DFT results

At the r2SCAN+rVV10 level, tetragonal MnCuCs₂Cl₆ (No. 139) shows a magnetic moment of 4.0 μB per formula unit.
According to r2SCAN+U, rhombohedral FeSr₉O₁₀ (No. 166) (remark: the magnetic order is undecided) has a total spin moment of 4.0 μB/formula unit.
According to PBEsol+SOC, rhombohedral Hf₂FeLiO₆ (No. 146) (remark: another spin order may be lower) has a net magnetic moment of 4.99 μB/formula unit.
At the r²SCAN level, rhombohedral Rh₃AgCa₂O₈ (No. 160) shows a net magnetic moment of 0.00 μB/formula unit.
At the r²SCAN level, Sr5Co2TaO10 (P1) (remark: another spin order may be lower) shows a total spin moment of 5.02 μB/formula unit.
At the PBE level, orthorhombic NiZrC₂ (No. 62) shows a total spin moment of 0.00 μB/formula unit.
According to r²SCAN, tetragonal MgNaAs (No. 129) has a net moment per formula unit of 0.00 μB.
At the PBEsol level, cubic antiperovskite ZnNi₃N shows a magnetic moment of 0.00 μB per formula unit.